formula	symmetry	theory	unit cell volume [Å³]	number of atoms in the cell
orthorhombic Zr6Cr3Ir2Au	Cmmm	DFT (PBEsol)	411.0	24